{"compound": "bismuth metasilicate", "space_group": "C2/c", "method": "r²SCAN", "specific heat at constant volume at 298 K [J/g·K]": 0.290}
{"compound": "Ni2BiYO6", "space_group": "R3", "method": "r²SCAN+U", "specific heat at constant volume at 298 K [J/g·K]": 0.388}
{"compound": "Ba6TeS5", "space_group": "C2/m", "method": "r²SCAN+rVV10", "specific heat at constant volume at 298 K [J/g·K]": 0.260}
{"compound": "Bi2Te2S", "space_group": "R3m", "method": "r²SCAN+rVV10", "specific heat at constant volume at 298 K [J/g·K]": 0.173}
{"compound": "Sc2Cs3Cl9", "space_group": "R-3c", "method": "r²SCAN+rVV10", "specific heat at constant volume at 298 K [J/g·K]": 0.409}
{"compound": "calcio-olivine (dicalcium silicate)", "method": "r²SCAN", "specific heat at constant volume at 298 K [J/g·K]": 0.726}
{"compound": "K4FrF5", "space_group": "C2/m", "method": "r²SCAN", "specific heat at constant volume at 298 K [J/g·K]": 0.501}
{"compound": "ZrK2Ge2O7", "space_group": "C2/c", "method": "r²SCAN", "specific heat at constant volume at 298 K [J/g·K]": 0.542}